First-principles data

cesium neodymium oxide CsNdO2 (R-3m, #166), at 4 GPa
functional: PBE0-1/3
highest spin moment of any atom: 2.852 μB

intermetallic TaMn (Pm-3m, #221)
functional: r2SCAN
bulk modulus K: 254 GPa